Simulation summary

| formula | space group | method | remark | result |
|---|---|---|---|---|
| Sc3OsC4 | C2/m, monoclinic | HSE06+SOC | - | undoped Seebeck coefficient (best conducting, 300 K) 14 μV/K; undoped Seebeck coefficient (best conducting, 600 K) 28 μV/K; undoped Seebeck coefficient (best conducting, 900 K) 36 μV/K; undoped Seebeck coefficient (second, 300 K) 5 μV/K; undoped Seebeck coefficient (second, 600 K) 10 μV/K; undoped Seebeck coefficient (second, 900 K) 11 μV/K |
| cubic LaH3 | - | HSE06+SOC | - | undoped Seebeck coefficient (300 K) 48 μV/K; undoped Seebeck coefficient (600 K) 17 μV/K; undoped Seebeck coefficient (900 K) -5 μV/K |
| Bi2Cu2O2TeSe | P4mm, tetragonal | r²SCAN+SOC | The undoped crystal's own electrons and holes change the coefficient by 10 μV/K or more up to 10²⁰ per cm³ at 300 K, up to 10²⁰ at 600 K and up to 10²¹ at 900 K, and the second set's often at heavier doping and lower temperature too. Those values, of which some even have their sign reversed, hang on the gap, and on giving electrons and holes the same relaxation time. r2SCAN can close a real gap. HSE06 gives these bands a gap of 0.24 eV | undoped Seebeck coefficient (a, 300 K) 15 μV/K; undoped Seebeck coefficient (a, 600 K) 12 μV/K; undoped Seebeck coefficient (a, 900 K) -5 μV/K; undoped Seebeck coefficient (c, 300 K) 190 μV/K; undoped Seebeck coefficient (c, 900 K) -158 μV/K |
| BaLaAgTe2Se | Cmcm, orthorhombic | r²SCAN+SOC | - | undoped Seebeck coefficient (600 K) -80 μV/K; undoped Seebeck coefficient (900 K) -89 μV/K |
| LaSe2 | P21/c | r²SCAN+SOC | The undoped crystal's own electrons and holes change the coefficient by 10 μV/K or more up to 10¹⁸ per cm³ at 600 K and up to 10¹⁹ at 900 K, and the second set's often at heavier doping and lower temperature too. Those values hang on the gap, and on giving electrons and holes the same relaxation time. r2SCAN usually makes a gap too narrow. HSE06 gives these bands a gap of 0.66 eV | undoped Seebeck coefficient (third, 300 K) -818 μV/K; undoped Seebeck coefficient (third, 600 K) -480 μV/K; undoped Seebeck coefficient (third, 900 K) -362 μV/K |
| beta-SnSe | Cmcm, orthorhombic | HSE06+SOC | - | undoped Seebeck coefficient (c, 300 K) 757 μV/K; undoped Seebeck coefficient (c, 600 K) 470 μV/K; undoped Seebeck coefficient (c, 900 K) 360 μV/K |
| Ag2SnTeS2 | Cmc21 | r²SCAN+SOC | The undoped crystal's own electrons and holes change the coefficient by 10 μV/K or more up to 10¹⁸ per cm³ at 600 K and up to 10¹⁹ at 900 K, and the second set's often at heavier doping and lower temperature too. Those values, of which some even have their sign reversed, hang on the gap, and on giving electrons and holes the same relaxation time. r2SCAN usually makes a gap too narrow. HSE06 gives these bands a gap of 1.06 eV | undoped Seebeck coefficient (300 K) -655 μV/K; undoped Seebeck coefficient (600 K) -318 μV/K; undoped Seebeck coefficient (900 K) -209 μV/K |
| GeSbTe3 | R-3, rhombohedral | r²SCAN+SOC | The undoped crystal's own electrons and holes change the coefficient by 10 μV/K or more up to 10¹⁸ per cm³ at 300 K, up to 10¹⁹ at 600 K and up to 10²⁰ at 900 K, and the second set's often at heavier doping and lower temperature too. Those values, of which some even have their sign reversed, hang on the gap, and on giving electrons and holes the same relaxation time. r2SCAN usually makes a gap too narrow. HSE06 gives these bands a gap of 0.34 eV | undoped Seebeck coefficient (300 K) -216 μV/K; undoped Seebeck coefficient (600 K) -94 μV/K; undoped Seebeck coefficient (900 K) -61 μV/K |
| SrAg2O4 | I41/a | r²SCAN+SOC | The undoped crystal's own electrons and holes change the coefficient by 10 μV/K or more up to 10¹⁹ per cm³ at 900 K, and the second set's often at heavier doping and lower temperature too. Those values hang on the gap, and on giving electrons and holes the same relaxation time. r2SCAN usually makes a gap too narrow. HSE06 gives these bands a gap of 2.47 eV; The holes are so heavy that they may hop rather than move in bands, which the calculation assumes | undoped Seebeck coefficient (900 K) -289 μV/K |
| Bi2TeS2 | R3m, rhombohedral | r²SCAN+SOC | The undoped crystal's own electrons and holes change the coefficient by 10 μV/K or more up to 10¹⁸ per cm³ at 300 K, up to 10¹⁹ at 600 K and up to 10²⁰ at 900 K, and the second set's often at heavier doping and lower temperature too. Those values, of which some even have their sign reversed, hang on the gap, and on giving electrons and holes the same relaxation time. r2SCAN usually makes a gap too narrow. HSE06 gives these bands a gap of 0.31 eV | undoped Seebeck coefficient (300 K) -143 μV/K; undoped Seebeck coefficient (600 K) -77 μV/K; undoped Seebeck coefficient (900 K) -51 μV/K |
| HgCd2S3 | Cmc21, orthorhombic | r²SCAN+SOC | The undoped crystal's own electrons and holes change the coefficient by 10 μV/K or more up to 10¹⁸ per cm³ at 900 K, and the second set's often at heavier doping and lower temperature too. Those values hang on the gap, and on giving electrons and holes the same relaxation time. r2SCAN usually makes a gap too narrow. HSE06 gives these bands a gap of 1.60 eV | undoped Seebeck coefficient (600 K) -667 μV/K; undoped Seebeck coefficient (900 K) -430 μV/K |
| Bi3InS6 | Cmc21, orthorhombic | r²SCAN+SOC | The undoped crystal's own electrons and holes change the coefficient by 10 μV/K or more up to 10¹⁸ per cm³ at 900 K, and the second set's often at heavier doping and lower temperature too. Those values hang on the gap, and on giving electrons and holes the same relaxation time. r2SCAN usually makes a gap too narrow. HSE06 gives these bands a gap of 1.46 eV | undoped Seebeck coefficient (600 K) -149 μV/K; undoped Seebeck coefficient (900 K) -122 μV/K |
| SnS2 | R-3m, rhombohedral | r²SCAN+SOC | - | undoped Seebeck coefficient (900 K) -447 μV/K |
| HfSe2 | R-3m, rhombohedral | HSE06+SOC | - | undoped Seebeck coefficient (a, 600 K) 52 μV/K; undoped Seebeck coefficient (a, 900 K) -25 μV/K; undoped Seebeck coefficient (c, 600 K) -442 μV/K; undoped Seebeck coefficient (c, 900 K) -210 μV/K |
| YN | P63/mmc, hexagonal | r²SCAN+SOC | - | undoped Seebeck coefficient (600 K) -53 μV/K; undoped Seebeck coefficient (900 K) -51 μV/K |
| RuSbAs | Pmn21, orthorhombic | r²SCAN+SOC | The undoped crystal's own electrons and holes change the coefficient by 10 μV/K or more up to 10¹⁹ per cm³ at 600 K and up to 10²⁰ at 900 K, and the second set's often at heavier doping and lower temperature too. Those values hang on the gap, and on giving electrons and holes the same relaxation time. r2SCAN usually makes a gap too narrow. HSE06 gives these bands a gap of 0.72 eV | undoped Seebeck coefficient (300 K) 106 μV/K; undoped Seebeck coefficient (600 K) 64 μV/K; undoped Seebeck coefficient (900 K) 30 μV/K |
| alpha-SnS | - | r²SCAN+SOC | The undoped crystal's own electrons and holes change the coefficient by 10 μV/K or more up to 10¹⁸ per cm³ at 900 K, and the second set's often at heavier doping and lower temperature too. Those values hang on the gap, and on giving electrons and holes the same relaxation time. r2SCAN usually makes a gap too narrow. HSE06 gives these bands a gap of 1.17 eV | undoped Seebeck coefficient (a, 600 K) -788 μV/K; undoped Seebeck coefficient (a, 900 K) -623 μV/K; undoped Seebeck coefficient (b, 600 K) -148 μV/K; undoped Seebeck coefficient (b, 900 K) -44 μV/K; undoped Seebeck coefficient (c, 600 K) -332 μV/K; undoped Seebeck coefficient (c, 900 K) -251 μV/K |
| Ba3Zn2As4 | C2/m, monoclinic | r²SCAN+SOC | The undoped crystal's own electrons and holes change the coefficient by 10 μV/K or more up to 10²⁰ per cm³ at 300 K, up to 10²⁰ at 600 K and up to 10²⁰ at 900 K, and the second set's often at heavier doping and lower temperature too. Those values, of which some even have their sign reversed, hang on the overlap, and on giving electrons and holes the same relaxation time. r2SCAN can close a real gap. HSE06 gives these bands no gap | undoped Seebeck coefficient (third, 300 K) 17 μV/K; undoped Seebeck coefficient (third, 600 K) 39 μV/K; undoped Seebeck coefficient (third, 900 K) 80 μV/K |
| LiBaP | P63/mmc | HSE06+SOC | - | undoped Seebeck coefficient (900 K) -230 μV/K |
| SnNb3S6 | P6322 | r²SCAN+SOC | The undoped crystal's own electrons and holes change the coefficient by 10 μV/K or more up to 10²¹ per cm³ at 300 K, up to 10²¹ at 600 K and up to 10²¹ at 900 K, and the second set's often at heavier doping and lower temperature too. Those values hang on the overlap, and on giving electrons and holes the same relaxation time. r2SCAN can close a real gap. HSE06 gives these bands no gap | undoped Seebeck coefficient (a, 300 K) 14 μV/K; undoped Seebeck coefficient (a, 600 K) 27 μV/K; undoped Seebeck coefficient (a, 900 K) 38 μV/K; undoped Seebeck coefficient (c, 300 K) 24 μV/K; undoped Seebeck coefficient (c, 600 K) 50 μV/K; undoped Seebeck coefficient (c, 900 K) 77 μV/K |
| Li4Ba3Sb4 | Immm | HSE06+SOC | - | undoped Seebeck coefficient (a, 300 K) 87 μV/K; undoped Seebeck coefficient (a, 600 K) 98 μV/K; undoped Seebeck coefficient (a, 900 K) 98 μV/K; undoped Seebeck coefficient (b, 300 K) -62 μV/K; undoped Seebeck coefficient (b, 600 K) -63 μV/K; undoped Seebeck coefficient (b, 900 K) -74 μV/K |
| Bi2MgTe4 | R-3m, rhombohedral | HSE06+SOC | - | undoped Seebeck coefficient (300 K) -268 μV/K; undoped Seebeck coefficient (600 K) -130 μV/K; undoped Seebeck coefficient (900 K) -76 μV/K |
| BaTe2 | Pnma | r²SCAN+SOC | The undoped crystal's own electrons and holes change the coefficient by 10 μV/K or more up to 10¹⁸ per cm³ at 600 K and up to 10¹⁹ at 900 K, and the second set's often at heavier doping and lower temperature too. Those values, of which some even have their sign reversed, hang on the gap, and on giving electrons and holes the same relaxation time. r2SCAN usually makes a gap too narrow. HSE06 gives these bands a gap of 0.76 eV | undoped Seebeck coefficient (c, 300 K) 807 μV/K; undoped Seebeck coefficient (c, 600 K) 528 μV/K; undoped Seebeck coefficient (c, 900 K) 384 μV/K |
| KLaPdO3 | C2/m, monoclinic | r²SCAN+SOC | The undoped crystal's own electrons and holes change the coefficient by 10 μV/K or more up to 10¹⁹ per cm³ at 600 K and up to 10²⁰ at 900 K, and the second set's often at heavier doping and lower temperature too. Those values, of which some even have their sign reversed, hang on the gap, and on giving electrons and holes the same relaxation time. r2SCAN usually makes a gap too narrow. HSE06 gives these bands a gap of 2.19 eV | undoped Seebeck coefficient (600 K) -499 μV/K; undoped Seebeck coefficient (900 K) -359 μV/K |